Simulation summary

When B2AlN3 (space group I-4m2, No. 119) is calculated with PBEsol, the C33 is 606.7 GPa, the C44 is 240.4 GPa, the Poisson's ratio (Voigt–Reuss–Hill average) is 0.205, the empirical-model Hv is 33.52 GPa, the vL (polycrystal) is 13.17 km/s and the S-wave velocity of the polycrystalline material is 8.025 km/s.